V₂Mn₃Ge (space group P3̄m1, no. 164), double counting: fixed, bands: r2scan, kelvin: 600; r²SCAN+DMFT at 600 K with a fixed double counting, paramagnetic; charge gap of the paramagnetic DMFT solution 0.0 eV; largest long-lived local moment along one axis in paramagnetic DMFT 0.70 Bohr magnetons
CuNiGa2S4 (space group Pc), double counting: fixed, bands: pbesol, kelvin: 600; PBEsol+DMFT at 600 K with a fixed double counting, paramagnetic; charge gap of the paramagnetic DMFT solution 0.0 eV; DMFT mass renormalization 2.90; DMFT-calculated electronic heat capacity coefficient per f.u. 15.9 mJ/(mol K²); largest long-lived local moment along one axis in paramagnetic DMFT 0.53 Bohr magnetons; max. local √⟨m_z²⟩ (DMFT) 1.02 Bohr magnetons
MnPt₄Ag (space group P4/mmm, no. 123), double counting: fixed, bands: r2scan, kelvin: 600; r²SCAN+DMFT at 600 K with a fixed double counting, paramagnetic; charge gap of the paramagnetic DMFT solution 0.0 eV; largest long-lived local moment along one axis in paramagnetic DMFT 3.90 Bohr magnetons; max. local √⟨m_z²⟩ (DMFT) 4.02 Bohr magnetons
Ta₂Mn₃Ge (space group P6₃/mmc, no. 194), double counting: fixed, bands: r2scan, kelvin: 600; r²SCAN+DMFT at 600 K with a fixed double counting, paramagnetic; charge gap of the paramagnetic DMFT solution 0.0 eV; largest long-lived local moment along one axis in paramagnetic DMFT 1.00 Bohr magnetons; max. local √⟨m_z²⟩ (DMFT) 2.16 Bohr magnetons
Zr₂VN₃ (space group Immm, no. 71), j: 0.2, double counting: fixed, bands: pbesol, kelvin: 600; PBEsol+DMFT at 600 K with J = 0.2 eV and a fixed double counting, paramagnetic; charge gap of the paramagnetic DMFT solution 0.0 eV; DMFT mass renormalization 1.47; DMFT-calculated electronic heat capacity coefficient per f.u. 11.8 mJ/(mol K²); largest long-lived local moment along one axis in paramagnetic DMFT 0.50 Bohr magnetons; max. local √⟨m_z²⟩ (DMFT) 1.64 Bohr magnetons
L10 titanium aluminide; PBEsol+DMFT at 600 K with a fixed double counting, paramagnetic; charge gap of the paramagnetic DMFT solution 0.0 eV; DMFT mass renormalization 1.32; DMFT-calculated electronic heat capacity coefficient per f.u. 6.0 mJ/(mol K²); instantaneous local moment (DFT+DMFT) 1.664 Bohr magnetons; local magnetic moment at long times in dynamical mean-field theory 0.32 Bohr magnetons; vs measured: TiAl (phase not stated): band gap = 0 eV (metallic, no gap)
L10 iron platinum, double counting: fixed, kelvin: 600; r²SCAN+DMFT at 600 K with a fixed double counting, paramagnetic; charge gap of the paramagnetic DMFT solution 0.0 eV
Ni₃SiH (space group Pm3̄m, no. 221), double counting: fixed, bands: r2scan, kelvin: 600; r²SCAN+DMFT at 600 K with a fixed double counting, paramagnetic; charge gap of the paramagnetic DMFT solution 0.0 eV; DMFT mass renormalization 1.25; DMFT-calculated electronic heat capacity coefficient per f.u. 9.5 mJ/(mol K²); largest long-lived local moment along one axis in paramagnetic DMFT 0.05 Bohr magnetons; max. local √⟨m_z²⟩ (DMFT) 0.95 Bohr magnetons